{"compound": "TiCrRhZn", "space_group": "F-43m", "method": "r²SCAN", "interband ε2 at 0.5 eV": 31, "interband ε2 at 0.75 eV": 23, "interband ε2 at 1 eV": 19, "interband ε2 at 1.25 eV": 32, "interband ε2 at 1.5 eV": 40, "interband ε2 at 2 eV": 26}
{"compound": "ScIrPtAl", "space_group": "F-43m", "method": "r²SCAN", "interband ε2 at 0.5 eV": 71, "interband ε2 at 0.75 eV": 22, "interband ε2 at 1 eV": 28, "interband ε2 at 1.25 eV": 17, "interband ε2 at 1.5 eV": 15, "interband ε2 at 2 eV": 12}
{"compound": "ScRu3C", "space_group": "Pm-3m", "method": "r²SCAN", "interband ε2 at 0.5 eV": 57, "interband ε2 at 0.75 eV": 22, "interband ε2 at 1 eV": 18, "interband ε2 at 1.25 eV": 12, "interband ε2 at 1.5 eV": 12, "interband ε2 at 2 eV": 14}
{"compound": "Y3ScS4", "space_group": "Cmmm", "method": "r²SCAN", "interband ε2 at 0.5 eV": 9.1, "interband ε2 at 0.75 eV": 3.4, "interband ε2 at 1 eV": 2.3, "interband ε2 at 1.25 eV": 2.0, "interband ε2 at 1.5 eV": 1.7, "interband ε2 at 2 eV": 1.3}
{"compound": "Sr2Pd4Sn3Ge", "space_group": "P-4m2", "method": "r²SCAN", "interband ε2 at 0.5 eV": 46, "interband ε2 at 0.75 eV": 69, "interband ε2 at 1 eV": 41, "interband ε2 at 1.25 eV": 25, "interband ε2 at 1.5 eV": 16, "interband ε2 at 2 eV": 7.8}
{"compound": "Ti4Co7Ge6", "space_group": "Im-3m", "method": "r²SCAN", "interband ε2 at 3 eV": 21, "interband ε2 at 5 eV": 9.5}
{"compound": "Sr2Pt5B4", "space_group": "C2/m", "method": "r²SCAN", "interband ε2 at 0.5 eV": 45, "interband ε2 at 0.75 eV": 25, "interband ε2 at 1 eV": 27, "interband ε2 at 1.25 eV": 22, "interband ε2 at 1.5 eV": 19, "interband ε2 at 2 eV": 15}
{"compound": "ZrVAs", "space_group": "I4/mmm", "method": "r²SCAN", "interband ε2 at 3 eV": 12, "interband ε2 at 5 eV": 10}